Computed values

| compound | case | functional | remark | spin magnetic moment in the 0 charge state [μ_B] |
|---|---|---|---|---|
| monoclinic hafnium oxide | La-for-Hf substitution complexed with a F interstitial defect | HSE | the host may rearrange around La_Hf–F_i(0) | 0 |